Calculated properties

Mg2Cd3ZnO6 (P2/m, No. 10) | PBE0@PBE | theoretical band-gap energy: 2.21 eV
Rh2Si on β-Ga2O3(001) | r2SCAN meta-GGA | γ_int: 1.43 J/m^2